With r²SCAN with spin–orbit coupling, we obtain for Ag3Rh(PO4)2 (space group No. 12) a spin-splitting energy ΔE (VB) of 0.00 meV, a VB spin-splitting coefficient α of 0.00 eV Å, a spin splitting of the conduction band of 0.00 meV and a CB spin-splitting coefficient α of 0.00 eV Å.